DFT results

At the r²SCAN+rVV10 level, Rb3PbNp3Se8 (space group R-3m) shows an occupation n_4p per Rb atom of 6.0, a centroid of the occupied Rb 4p PDOS (E_VBM = 0) of -11.46 eV, an occupation n_6s per Pb atom of 1.9, a centroid of the occupied Pb 6s PDOS (E_VBM = 0) of -7.02 eV, an occupation n_6p per Pb atom of 1.6 and an occupation n_6d per Np atom of 2.1.

At the r2SCAN meta-GGA level, AlHf2Sn3 (space group No. 38) shows an occupation n_5p per Sn atom of 2.7 and a centroid of the occupied Sn 5p PDOS (E_F = 0) of -3.45 eV.